DFT results

CoZnOTe [P3m1] by PBE+U (remark: another spin order may be lower) => total spin moment per formula unit 2.65 μB